Calculated properties

Task: estimate the r2SCAN meta-GGA result for tetragonal LaPtGa6 (space group P4/mmm).
Answer: root mean square Fermi speed 0.77 ×10⁶ m/s, coupling weighted logarithmic mean phonon energy 12 meV, coupling weighted root mean square phonon energy 15 meV, lambda times mean square phonon energy 100 meV², phonon energy below which half of lambda lies 12 meV and highest phonon energy 33 meV

Q: What does r2SCAN meta-GGA give for orthorhombic Sr2Cu2Zn (space group Immm)?
A: The root mean square Fermi speed is 0.56 ×10⁶ m/s, the coupling weighted logarithmic mean phonon energy is 8.6 meV, the coupling weighted root mean square phonon energy is 11 meV, the lambda times mean square phonon energy is 47 meV², the phonon energy below which half of lambda lies is 8.9 meV and the highest phonon energy is 28 meV.

Task: estimate the r2SCAN meta-GGA result for trigonal LaAl2Ge2 (space group P-3m1).
Answer: root mean square Fermi speed 0.69 ×10⁶ m/s, coupling weighted logarithmic mean phonon energy 15 meV, coupling weighted root mean square phonon energy 20 meV, lambda times mean square phonon energy 150 meV², phonon energy below which half of lambda lies 14 meV and highest phonon energy 38 meV

Task: estimate the PBEsol + SOC result for trigonal IrAuSn2 (space group P-3m1).
Answer: root mean square Fermi speed 0.85 ×10⁶ m/s, coupling weighted logarithmic mean phonon energy 9.0 meV, coupling weighted root mean square phonon energy 11 meV, lambda times mean square phonon energy 61 meV², phonon energy below which half of lambda lies 7.9 meV and highest phonon energy 24 meV

Q: What does r2SCAN meta-GGA give for hexagonal Y3Mg3PdCuZn (space group P-6)?
A: The root mean square Fermi speed is 0.39 ×10⁶ m/s, the coupling weighted logarithmic mean phonon energy is 12 meV, the coupling weighted root mean square phonon energy is 15 meV, the lambda times mean square phonon energy is 100 meV², the phonon energy below which half of lambda lies is 13 meV and the highest phonon energy is 34 meV.